crystal; symmetry; case; functional; remark; net magnetic moment μ [μB/atom]
Mg-Mn-Pt compound MgMnPt2; #47; P = 4.5 GPa; HSE12; -; 0.00
zinc beryllium oxide (Zn26BeO27); #216; -; hybrid DFT (HSE06); -; 0.00
SrCa3Hf4O12; Pm; -; r2SCAN+rVV10; -; 0.00
Cr-Co-Ir compound CrCoIr6; #123; -; DFT (r2SCAN); -; 0.20
Cl1 Mo1 O5 P1 Rb1; #129; -; r2SCAN+U; -; 0.00
gadolinium copper oxide (GdCuO2); #166; (11-20) surface plane, 5.4 Å thick; DFT (PBEsol); -; 1.75
potassium lithium iron oxide (KLi2FeO3); #63; -; r2SCAN+U; -; 0.00
Ti-Mn-Rh compound TiMnRh2; #123; -; MVS; not the ground state; 1.17
Sr2CuFeO6; P4/mmm; -; r2SCAN+U; -; 0.00
Co1 Mo1 O6 Te1; #18; free-standing 2D crystal, 2-layer slab; r2SCAN+rVV10; not the ground state; 0.33
manganese titanium fluoride (MnTiF8); #12; -; r2SCAN+rVV10; -; 0.00
lithium barium cerium oxide (LiBaCeO3); #63; -; r2SCAN+U; -; 0.00
yttrium americium nitride (YAmN2); #166; -; DFT (r2SCAN); -; 1.50
Ni-Rh-Al compound NiRh4Al3; #123; -; DFT (r2SCAN); -; 0.22
NaFe3Cl9; Cc; -; r2SCAN+U+rVV10; -; 0.00
hafnium tantalum niobium carbide (HfTa9Nb2C6); #157; -; DFT (r2SCAN); -; 0.00
yttrium iron oxide (YFeO4); #141; -; r2SCAN+U; -; 0.50
barium manganese titanium oxide (Ba2MnTiO6); #225; -; r2SCAN+U; -; 0.00
Ni-Cu compound Ni4Cu; #12; -; BLYP; -; 0.40
Be4 Ge3 O10; #31; -; DFT (r2SCAN); -; 0.00
ScZrCuZn; P4mm; -; TM; -; 0.14
Mn2NbGa; P4/mmm; -; DFT (r2SCAN); -; 1.17
Sr-Cu-Ga compound SrCuGa3; #107; -; DFT (LDA); -; 0.00
Mg-Fe-Al compound MgFe3Al9; #12; -; DFT (r2SCAN); -; 0.37